Compound; Symmetry; Method; Isobaric heat capacity Cp at 300 K (PBEsol) [J/(mol K)]
Hf3B2N2; R-3m; PBEsol, quasi-harmonic to first order, at constant pressure; 129.5
DyNbN2; P63/mmc; PBEsol, quasi-harmonic to first order, at constant pressure; 76.8
chalcopyrite CuBS2; -; PBEsol, quasi-harmonic to first order, at constant pressure, with the electrons' part, if any; 78.4
SmCo2B2; I4/mmm; PBEsol, quasi-harmonic to first order, at constant pressure, with the electrons' part, if any; 99.0
PrTiN2; Pmmn; PBEsol, quasi-harmonic to first order, at constant pressure, with the electrons' part, if any; 82.0
Zr5Ge3C; P63/mcm; PBEsol, quasi-harmonic to first order, at constant pressure, with the electrons' part, if any; 208.8
Ti2TaN3; Immm; PBEsol, quasi-harmonic to first order, at constant pressure, with the electrons' part, if any; 118.2
CuSiP2; I-42d; PBEsol, quasi-harmonic to first order, at constant pressure, with the electrons' part, if any; 86.8
LiHo2In; Fm-3m; PBEsol, quasi-harmonic to first order, at constant pressure; 98.0
ThRuBN; P4/nmm; PBEsol, quasi-harmonic to first order, at constant pressure, with the electrons' part, if any; 82.4
Ba2Au2Al6Si3; I4mm; PBEsol, quasi-harmonic to first order, at constant pressure, with the electrons' part, if any; 307
Pa5SnSb3; P63/mcm; PBEsol, quasi-harmonic to first order, at constant pressure, with the electrons' part, if any; 233.1
CdIn; P4/mmm; PBEsol, quasi-harmonic to first order, at constant pressure, with the electrons' part, if any; 54.4
Y3ThCoC3; Imm2; PBEsol, quasi-harmonic to first order, at constant pressure; 176.0
CaTaN2; R-3m; PBEsol, quasi-harmonic to first order, at constant pressure; 81.2
Nd3Bi7; Cmmm; PBEsol, quasi-harmonic to first order, at constant pressure; 259